DFT results

At the AM05 level, MnCo4In5 [P4/mmm] shows a net spin moment of 0.24 μ_B/atom.

According to DFT-r2SCAN, H6 Ir1 Na3 [Pnma] has a 5d orbital population per Ir atom (occupied states) of 8.2, a band center ε_5d − E_VBM of occupied Ir states of -1.03 eV, a 1s orbital population per H atom (occupied states) of 1.3 and a band center ε_1s − E_VBM of occupied H states of -2.34 eV.

According to PET-OMat-S (machine-learned potential), Fe2 O5 Y2 [P4₂/m] has a volume per atom of 12.8 A^3/atom.

At the r2SCAN with HSE06 band edges level, a nitrogen atom occupying an oxygen lattice site in F1 O3 Sc1 Te1 [Pnna] (Wyckoff 8e, fractional coordinates (0.05, 0.16, 0.35), defect formation energy minimized over allowed chemical potentials) shows a defect formation energy with EF halfway between the VBM and CBM of 3.19 eV.